DFT results

PET-OMat-S+D3(BJ) (machine-learned potential) run on ZnPS3 (space group P-1, triclinic), ultrathin sheet, 1 layer thick finished: energy of cleavage = 0.3 J m⁻²
PET-MAD-S 1.6 (machine-learned potential) run on NiMnTaTi (space group F-43m, cubic), (001) in-plane biaxial strain of +0.5% finished: lowest optical phonon frequency at Γ (imaginary shown as negative) = 95.75 cm-1